Calculated properties

crystal, space group, method, remark, undoped electrical conductivity over relaxation time at 300 K [×10¹⁸ per Ω m s], undoped electrical conductivity over relaxation time at 600 K [×10¹⁸ per Ω m s], undoped electrical conductivity over relaxation time at 900 K [×10¹⁸ per Ω m s]
hexagonal AgErSi, P-62m, r2SCAN with spin–orbit coupling, "The undoped crystal's own electrons and holes change the coefficient by 10 μV/K or more up to 10²¹ per cm³ at 300 K, up to 10²¹ at 600 K and up to 10²¹ at 900 K, and the second set's often at heavier doping and lower temperature too. Those values, of which some even have their sign reversed, hang on the overlap, and on giving electrons and holes the same relaxation time. r2SCAN can close a real gap. In the DFT code and without spin-orbit coupling, HSE06 gives these bands no gap", 41, 45, 50
monoclinic Zn2Ba3As4, C2/m, r2SCAN with spin–orbit coupling, "The undoped crystal's own electrons and holes change the coefficient by 10 μV/K or more up to 10²⁰ per cm³ at 300 K, up to 10²⁰ at 600 K and up to 10²⁰ at 900 K, and the second set's often at heavier doping and lower temperature too. Those values, of which some even have their sign reversed, hang on the overlap, and on giving electrons and holes the same relaxation time. r2SCAN can close a real gap. HSE06 gives these bands no gap", 12, 17, 20